At the GGA-PBE level, Ni3Pt (R-3m) shows a conventional cell volume (hexagonal axes, Z = 3) of 149.2 Å³.

According to MACE-MPA-0+D3(BJ) (machine-learned potential), ordered GaSb0.75As0.25 (Cm, no. 8) has a conventional cell volume of 435.4 Å³ and a number of atoms in the cell of 16.

At the r2SCAN+D3(BJ) level, Te5Se (C2, no. 5) shows a conventional cell volume of 397.4 Å³, a number of atoms in the cell of 12 and a volume per atom of 33.11 Å³.

At the r²SCAN level, BaHgBi (P3m1, no. 156) shows a conventional cell volume of 108.9 Å³, a number of formula units Z of 1 and a volume per atom of 36.31 Å³.

At the MACE-MPA-0 (machine-learned potential) level, ordered In0.5Al0.5P0.5Sb0.5 (P-4m2, no. 115) shows a conventional cell volume of 221.8 Å³ and a number of atoms in the cell of 8.

According to r2SCAN+rVV10, ordered CuSn1.5Si0.5N2 (R-3m, no. 166) has a conventional cell volume (hexagonal axes) of 842.4 Å³ and a number of atoms in the cell of 60.

At the r2SCAN+rVV10 level, LiAlBr4 (P-42c, no. 112) shows a conventional cell volume (Z = 2) of 357.6 Å³ and a volume per atom of 29.80 Å³.

At the GGA-PBE level, ScTaNb2Re2 (Imm2, no. 44) shows a conventional cell volume of 217.5 Å³ and a number of atoms in the cell of 12.